First-principles data

1. amorphous In18.2Sn18.2O63.6: r2SCAN+rVV10 (remark: a learned potential made the glass) density 6.786 g/cm³, elastic modulus 115.496 GPa, mean cation coordination number 5.782, avg. bond length 2.111 Å, E_form -1.772 eV per atom
2. chalcopyrite BeSiAs2: r²SCAN density 4.10 g/cm³, ΔE vs. competing phases -118 meV per atom, cohesive energy of the solid 3.85 eV per atom
3. CaMn2AsO4 in C2: r2SCAN+U density 4.43 g/cm³
4. Al2Te2Se in Imm2: r²SCAN density 4.21 g/cm³, ΔE vs. competing phases 28 meV per atom, cohesive energy of the solid 3.54 eV per atom